Calculated properties

At the r2SCAN+rVV10 with HSE06 band edges level, MgAl$_{2}$Se$_{4}$(0001) grown on MgGeP$_{2}$(110) shows a band offset VBM(film) − VBM(substrate) of 0.33 eV and a band offset CBM(film) − CBM(substrate) of 0.20 eV.

At the DFT (r2SCAN) level, rorisite (calcium chloride fluoride) shows a ΔE$_{f}$ of -3.5 eV/atom.

At the r2SCAN+U+rVV10 level, RbCrCl3 (C2/c) (at 300 K) shows a phonon thermal conductivity (κ$_{ph}$) of 0.58 W m⁻¹ K⁻¹, a lattice thermal conductivity without isotope scattering of 0.58 W m⁻¹ K⁻¹, a lattice thermal conductivity including grain-boundary scattering (100 nm grains) of 0.54 W m⁻¹ K⁻¹, a phononic thermal diffusivity of 0.38 mm²/s, a volumetric heat capacity at constant volume of 1.51 MJ/(m³ K) and a heat-capacity-weighted anharmonic phonon linewidth as a percentage of frequency of 7.7.

At the r2SCAN+SOC level, p-type carriers in Sr$_{8}$P$_{5}$F (I$\bar{4}$) shows a maximum power factor per unit relaxation time (PF/τ) at 300 K of 8.5 ×10¹⁰ W/(m K² s), a maximum power factor per unit relaxation time (PF/τ) at 600 K of 18 ×10¹⁰ W/(m K² s) and a maximum power factor per unit relaxation time (PF/τ) at 900 K of 22 ×10¹⁰ W/(m K² s).

According to HSE06+SOC, Y$_{3}$O$_{3}$S (R$\bar{3}$) has a thermoelectric power of the undoped crystal at 900 K of -600 uV/K.

At the hybrid DFT (HSE06) level, scandium oxide bromide (Pmmn) shows a calculated monolayer bandgap E$_{g}$ of 4.81 eV.

At the DFT (r2SCAN) level, Nb$_{2}$WCo$_{9}$ (P4/mmm) shows an imaginary part of the interband dielectric function at 0.5 eV of 24, an imaginary part of the interband dielectric function at 0.75 eV of 24, an imaginary part of the interband dielectric function at 1 eV of 28, an imaginary part of the interband dielectric function at 1.25 eV of 39, an imaginary part of the interband dielectric function at 1.5 eV of 48 and an imaginary part of the interband dielectric function at 2 eV of 53.

According to r2SCAN+rVV10, HoAl$_{3}$Cl$_{12}$ (P3$_{1}$12) has a modulus of rigidity of 3 GPa and a Young's modulus of 8 GPa.

At the r2SCAN+rVV10 level, La$_{5}$P$_{4}$S (Immm) shows a modulus of rigidity of 48.3 GPa, a Young's modulus of 121 GPa, a Poisson's ratio of 0.25, a calculated density of 5.20 g/cm3, a bulk modulus B of 80.2 GPa and an A$_{U}$ of 0.82.

According to HSE06+SOC, ZnSnAs2 (R3m) has an undoped thermopower S at 300 K with relaxation time inversely proportional to the DOS of -132 uV/K, an undoped thermopower S at 600 K with relaxation time inversely proportional to the DOS of -120 uV/K and an undoped thermopower S at 900 K with relaxation time inversely proportional to the DOS of -91 uV/K.

According to r2SCAN+U, SrCoGe$_{2}$O$_{6}$ (C2/c) has an average on-site force constant of Sr of 126 N/m, an average on-site force constant of Co of 161 N/m, an average on-site force constant of Ge of 568 N/m and an average on-site force constant of O of 248 N/m.

At the r2SCAN with HSE06 band edges level, a S vacancy (VS) in spinel ZnSc$_{2}$S$_{4}$ (at the chemical potential limit most favorable to the defect) (remark: further charges may be stable) shows a midgap formation energy of 0.28 eV.

At the DFT (r2SCAN) level, La3GaAl3 (C2/m) shows a principal EFG component V$_{zz}$ at the Ga site of -2.60 ×10²¹ V/m², an asymmetry parameter η of the Ga EFG tensor of 0.92, a magnitude of the Ga quadrupole coupling constant of 10.7 MHz and a highest NQR transition frequency for Ga of 6.09 MHz.

According to PET-OMAD-S (machine-learned potential), ZrSi$_{2}$Ge (I4/mmm) has a lowest optical-branch frequency at the BZ center (negative for an imaginary mode) of 109.5 cm⁻¹.

At the DFT (PBEsol) level, CoPd$_{5}$ (P$\bar{6}$2m) shows a transverse acoustic velocity v$_{T}$ in polycrystalline form of 2.254 km/s and a Debye temperature from elastic constants of 313.3 K.

At the DFT (r2SCAN) level, La7Co2In3 (Cmmm) shows a DOS at the Fermi level of 0.71 per eV per atom.

According to DFT (r2SCAN), AlTa(PO$_{4}$)$_{2}$(SO$_{4}$) (Cc) has a refractive index for light polarized at θ = 20° from z and φ = 180° from x of 1.658, a refractive index n$_{b}$ (E ∥ b) of 1.683 and a refractive index for light polarized at θ = 70° from z and φ = 0° from x of 1.700.

According to DFT (r2SCAN), BaSi$_{6}$N$_{8}$ (Imm2) has a calculated direct gap E$_{g}$^dir of 4.18 eV.

According to DFT (r2SCAN), Al$_{3}$BC (P6$_{3}$/mmc) has a modulus of rigidity of 141 GPa and a Young's modulus of 324 GPa.

According to r2SCAN+rVV10, C12H16Cu2N8 (Fdd2) has a convex hull distance ΔE$_{hull}$ of 201 meV per atom, an E$_{coh}$ of 4.66 eV/atom and a calculated density of 1.81 g/cm3.

According to r2SCAN shifted to the HSE06 gap+SOC, K$_{3}$BiSc$_{2}$Se$_{6}$ (C2/m) has an index of refraction at 589 nm for light polarized perpendicular to the ab-plane of 2.57, a refractive index at 589 nm for light polarized along b of 2.97 and an a-axis refractive index at 589 nm of 2.97.

At the PBEsol+DMFT level, Na$_{2}$BiFeO$_{4}$ (P2/m) shows a max. long-lived d moment (PM state) of 4.772 μ_B and a largest unscreened (instantaneous) d-shell local moment of 4.793 μ_B.

According to hybrid DFT (HSE06), Tl$_{2}$Sr$_{3}$O$_{6}$ (Pbam) has a calculated direct gap E$_{g}$^dir of 1.83 eV, a calculated fundamental gap including spin–orbit effects of 1.82 eV and a calculated smallest same-k valence-to-conduction gap with SOC of 1.82 eV.

According to r2SCAN with HSE06 band edges, O vacancy in xenotime YPO4 (I41/amd) (remark: further charges may be stable) has a zero-phonon line energy E$_{ZPL}$ for capture of an electron by the defect with charge +2 of 4.83 eV, a reorganization energy for electron capture by the q = +2 defect of 3.04 eV, an average phonon energy for electron capture in charge state +2 of 27 meV, a lower bound to the Huang-Rhys S factor for electron capture at a centre in charge state +2 of 111.7, a classical ΔE$_{b}$ for nonradiative electron capture at charge +2 of 0.26 eV and an emission peak energy for radiative electron capture in charge state +2 of 1.79 eV.